DFT results

alpha-NaFeO2-type HfSrN<sub>2</sub> in R-3m | HSE06 with spin-orbit coupling | minimum direct gap minus fundamental gap from HSE06 with spin-orbit coupling 0.65 eV | HSE06 band gap reduction due to spin-orbit coupling 0.06 eV
Sc<sub>2</sub>TeI<sub>4</sub> in Im-3m | HSE06 with spin-orbit coupling | minimum direct gap minus fundamental gap from HSE06 with spin-orbit coupling 0.00 eV | HSE06 band gap reduction due to spin-orbit coupling 0.29 eV